DFT results

compound	symmetry	method	result
Sc3Co4Al	R-3m, No. 166	DFT (r2SCAN)	cell volume V (hexagonal axes, Z = 3) 342.0 Å³; volume per atom 14.25 Å³
K2Mn5Cl12	C2/m, No. 12	r2SCAN+U+rVV10	unit cell volume (Z = 2) 939.0 Å³